{"compound": "BaF9Zn3", "space_group": "P6/mmm, hexagonal", "method": "r²SCAN", "nearest neighbours (Zn–F) [Å]": 1.93, "nearest neighbours (Ba–F) [Å]": 3.09}
{"compound": "FeMn4Nb", "space_group": "F-43m, cubic", "method": "r²SCAN", "nearest neighbours (Mn–Mn) [Å]": 2.38, "nearest neighbours (Mn–Fe) [Å]": 2.83, "nearest neighbours (Nb–Mn) [Å]": 2.83}
{"compound": "AgBa3Sr4", "space_group": "P4/mmm, tetragonal", "method": "r²SCAN", "nearest neighbours (Sr–Ag) [Å]": 3.45, "nearest neighbours (Sr–Sr) [Å]": 3.76, "nearest neighbours (Ba–Ba) [Å]": 4.08}
{"compound": "Ta3W4", "space_group": "I4/mmm, tetragonal", "method": "r²SCAN", "nearest neighbours (W–W) [Å]": 2.74, "nearest neighbours (Ta–W) [Å]": 2.80}